orthorhombic InAl2PAs2 (Immm) by PET-OMAD-S (machine-learned potential) → mean atomic volume 18.7 Å^3/atom